| Compound | Space group | System | Theory | Remark | Result |
|---|---|---|---|---|---|
| CaRhFeP2 | I-4m2 | - | MACE-MPA-0 (machine-learned potential) | - | formation energy per atom -0.89 eV per atom |
| Ac5Rh2O12 | C2/m | - | Boltzmann equation in r²SCAN | - | fractional contribution of intermode tunnelling to κph at T = 300 K from the phonon Boltzmann equation in r2SCAN 4.24 %; r2SCAN BTE mode-averaged phonon linewidth normalized by frequency at 300 K 1.20 % |
| CuTiO3 | P-1 | calculated at 600 K | r2SCAN meta-GGA | - | phononic part of the thermal conductivity 4.5 W m⁻¹ K⁻¹; isotopically pure lattice thermal conductivity 4.5 W m⁻¹ K⁻¹; phonon thermal conductivity κph in grains of size 100 nm 3.6 W m⁻¹ K⁻¹; phonon thermal diffusivity 1.2 mm²/s; volumetric specific heat at constant volume 3.64 MJ/(m³ K); Cv-weighted anharmonic phonon linewidth as % of frequency 6.0 |
| Ag2Ta4O11 | R-3c | Sr incorporated on the Ag sublattice, in equilibrium with the host's decomposition products | r²SCAN with HSE06 band edges | further charges may be stable | defect formation energy ΔHD,q (q = +1, EF = EV) -1.51 eV; defect formation energy ΔHD,q (q = 0, EF = EV) 2.62 eV |
| BaSi3 | P63/mmc | - | r2SCAN meta-GGA | - | bare Drude plasma energy 6.02 eV; lowest of the three principal unscreened plasma energies 2.77 eV; lowest plasmon energy ħω_pl 12.31 eV; solar absorptance at zero transmittance 48 %; hyperbolic bandwidth 0.89 eV |
| ordered Ga0.5Al1.5NP | Pm | - | DFT (PBEsol) | doubtful | mean clamped-ion dielectric constant 8.160; polarization-averaged long-wavelength refractive index 2.857 |
| AlCrV2O6 | R3 | - | r²SCAN+U | - | average Bader charge of Al 2.59 e; average Bader charge of Cr 1.86 e; average Bader charge of V 1.96 e; average Bader charge of O -1.39 e |
| YScSe3 | Cmcm | - | r2SCAN meta-GGA | - | electron effective mass along a 0.40 m_0; electron m* (∥ c) 0.79 m_0; me*[010] 0.90 m_0 |